Simulation summary

According to r2SCAN+U, rutile FeF2 (P4_2/mnm, no. 136) has a unit cell volume of 73.50 Å³, a number of atoms in the cell of 6 and a volume per atom of 12.25 Å³.
At the DFT (PBEsol) level, AuInSTe (Cc, no. 9) (remark: doubtful: two programs disagree under PBEsol) shows a unit cell volume (Z = 4) of 440.5 Å³.
According to SevenNet-l3i5 (machine-learned potential), Tl2LiAlH6 (Fm-3m, no. 225) has a unit cell volume of 500.5 Å³ and a number of atoms in the cell of 40.
At the MS2 level, orthorhombic BaTiO3 shows a unit cell volume of 129.4 Å³ and a number of atoms in the cell of 10.